Computed values

CdPtSc [Cmcm, orthorhombic] by r2SCAN meta-GGA => volume of the conventional unit cell 226.3 Å³, number of formula units Z 4, volume per atom 18.86 Å³
cubic perovskite barium iridium trioxide by LAK => volume of the conventional unit cell (Z = 1) 67.85 Å³
Ca2Pt2Ga [Immm] by PET-MAD-S 1.6 (machine-learned potential) => volume of the conventional unit cell (10 atoms) 211.8 Å³
PAsO4 [Pnma] by PET-MAD-S 1.6+D3(BJ) (machine-learned potential) => volume of the conventional unit cell (24 atoms) 298.7 Å³
CHf2N2Ti [P-3m1, trigonal] by PET-OMat-S (machine-learned potential) => volume of the conventional unit cell (6 atoms) 67.89 Å³
HgMnCl6 [C2/m] by r2SCAN+rVV10 => volume of the conventional unit cell (16 atoms) 378.5 Å³
AsI3 (arsenous iodide) [P6_3, hexagonal] by DFT-LDA => volume of the conventional unit cell 278.6 Å³, number of formula units Z 2
Al4HgSb4Te [Cm, monoclinic] by r2SCAN meta-GGA => volume of the conventional unit cell 611.2 Å³, number of atoms in the cell 20